First-principles data

UCuAs2 in P4/nmm
functional: r²SCAN
volume of the unit cell: 153.7 Å³
number of atoms in the cell: 8

Sr2Pb2As3Cl3 in Cm
functional: DFT-LDA
unit cell volume (Z = 2): 535.4 Å³
volume per atom: 26.77 Å³

Ti2SiN4 in Pbam
functional: r²SCAN
cell volume: 125.4 Å³
number of formula units Z: 2
volume per atom: 8.960 Å³

TiNb2N3 in P-3m1
functional: optB88-vdW
conventional cell volume: 62.54 Å³
number of formula units Z: 1

PbH2 in P42/mnm
functional: GGA-PBEsol
unit cell volume (6 atoms): 92.31 Å³

CsAcSe2 in P63/mmc
functional: r²SCAN
volume of the conventional unit cell (8 atoms): 311.5 Å³

NiCu4 in I4/m
functional: EAM (force field)
volume of the unit cell (Z = 2): 116.6 Å³

Bi3AlO6 in Cmc21
functional: r²SCAN
cell volume: 598.4 Å³
number of formula units Z: 4
volume per atom: 14.96 Å³

Cs2Zn3SiP4 in C222
functional: r²SCAN
unit cell volume (Z = 2): 478.0 Å³
volume per atom: 23.90 Å³

DyMgPd in P-62m
functional: r²SCAN
cell volume: 192.3 Å³
number of atoms in the cell: 9

Ag3HfF7 in Cm
functional: GGA-PBEsol
volume of the conventional unit cell: 318.3 Å³
number of atoms in the cell: 22
volume per atom: 14.47 Å³

LaH2Cl in P6/mmm
functional: GGA-PBEsol
volume of the unit cell (Z = 1): 80.99 Å³
volume per atom: 20.25 Å³

NbRu2Pt in P4/mmm
functional: PET-MAD-S 1.6 (machine-learned potential)
unit cell volume (4 atoms): 59.07 Å³
volume per atom: 14.77 Å³

NbPt2Ge3 in Pm
functional: HSE03
conventional cell volume: 101.0 Å³
number of atoms in the cell: 6
volume per atom: 16.84 Å³

Ni2ZnGa4 in R-3m
functional: r²SCAN
cell volume V (hexagonal axes): 326.1 Å³
number of atoms in the cell: 21

TlAu3Ga2O6 in P63/mcm
functional: r²SCAN
cell volume: 319.0 Å³
number of formula units Z: 2

ZnGeN2 (zinc germanium nitride) in P-6m2
functional: PBE+D3
unit-cell volume: 53.00 Å³
number of atoms in the cell: 4

MoZn3 in Pm-3m
functional: r²SCAN
unit cell volume (Z = 1): 55.99 Å³

La3Cu4Sn4 in Immm
functional: r²SCAN
unit cell volume: 503.8 Å³
number of atoms in the cell: 22
volume per atom: 22.90 Å³

CoAg3C6P6 in P-31m
functional: GGA-PBEsol
unit cell volume (16 atoms): 323.7 Å³

kesterite-type CCdTS
functional: CHGNet 0.3.0 (machine-learned potential)
volume of the conventional unit cell (Z = 2): 347.0 Å³
volume per atom: 21.69 Å³

Ga6AlN2P5 in Cm
functional: GFN1-xTB (tight binding)
volume of the conventional unit cell (Z = 2): 545.1 Å³

Pt3Au in Pm-3m
functional: PET-OMat-S (machine-learned potential)
unit cell volume (4 atoms): 64.53 Å³
volume per atom: 16.13 Å³

YPd3Au2 in P6/mmm
functional: r²SCAN
volume of the conventional unit cell: 112.1 Å³
number of formula units Z: 1
volume per atom: 18.68 Å³

Ti3Ni2Rh2 in C2/m
functional: r²SCAN
volume of the unit cell: 191.1 Å³
number of atoms in the cell: 14
volume per atom: 13.65 Å³

Mg2ZnS3 in P-3m1
functional: SevenNet-0 (machine-learned potential)
volume of the conventional unit cell (6 atoms): 104.6 Å³

H-phase Ti2CS
functional: PBE+D3
unit-cell volume: 96.48 Å³
number of formula units Z: 2
volume per atom: 12.06 Å³

MgCr2O4 in Cmcm
functional: BEEF-vdW
volume of the conventional unit cell: 270.8 Å³
number of formula units Z: 4

TaIrGe in P-6m2
functional: r²SCAN
unit cell volume (Z = 1): 46.00 Å³

MgCuAl4O8 in F-43m
functional: SevenNet-l3i5 (machine-learned potential)
unit cell volume: 546.5 Å³
number of formula units Z: 4

HfMo2SiC4 in P3m1
functional: optB86b-vdW
volume of the unit cell: 102.1 Å³
number of atoms in the cell: 8

B2 MnZn in Pm-3m
functional: GGA-PBE
remark: not the ground state
unit cell volume: 26.96 Å³
number of atoms in the cell: 2